Simulation summary

(101)-oriented MnTi₂O₄ surface in I4₁/a, terminated by half a layer of Ti, with Mn beneath / r2SCAN+U / surface formation energy: 1.41 J/m2
ZnTa2N4 in Fd-3m, (311) surface / r2SCAN meta-GGA / surface formation energy: 1.73 J/m2